Computed values

TlYNi2O7 (No. 74) (temperature: 300) was studied in r2SCAN+U, where its maximum directional κ_L at 300 K from the r2SCAN+U phonon Boltzmann transport equation equals 4.83 W/(m K), its κ_l,avg (300 K, isotopically pure, BTE, r²SCAN+U) equals 4.23 W/(m K), its r2SCAN+U BTE 4ph share of heat-carrying phonon scattering at T = 300 K equals 13.3 %, its mean free path at which the normalized cumulative κ_ph reaches 0.5 at 300 K in r²SCAN+U BTE calculations equals 9.6 nm, its lattice thermal conductivity along the a axis at 300 K from the Boltzmann transport equation with r2SCAN+U equals 4.03 W/(m K) and its lattice thermal conductivity along the b axis at 300 K (BTE, r2SCAN+U) equals 4.83 W/(m K). Within r2SCAN+U, MnSn2O6 (No. 60) (temperature: 300) (remark: without scattering by spins) is found to have a maximum directional κ_L at 300 K from the r2SCAN+U phonon Boltzmann transport equation of 18.96 W/(m K), a κ_l,avg (300 K, isotopically pure, BTE, r²SCAN+U) of 17.53 W/(m K), a lattice thermal conductivity along the a axis at 300 K from the Boltzmann transport equation with r2SCAN+U of 15.29 W/(m K), a lattice thermal conductivity along the b axis at 300 K (BTE, r2SCAN+U) of 16.72 W/(m K) and a lattice thermal conductivity along the c axis at 300 K (BTE, r2SCAN+U) of 18.96 W/(m K). RbCrTiV2O8 (No. 8) (temperature: 300) was studied in r2SCAN+U (remark: without scattering by spins), where its maximum directional κ_L at 300 K from the r2SCAN+U phonon Boltzmann transport equation equals 14.94 W/(m K), its κ_l,avg (300 K, isotopically pure, BTE, r²SCAN+U) equals 8.23 W/(m K), its lattice thermal conductivity along the a axis at 300 K from the Boltzmann transport equation with r2SCAN+U equals 4.66 W/(m K), its lattice thermal conductivity along the b axis at 300 K (BTE, r2SCAN+U) equals 14.94 W/(m K) and its lattice thermal conductivity along the c axis at 300 K (BTE, r2SCAN+U) equals 4.90 W/(m K).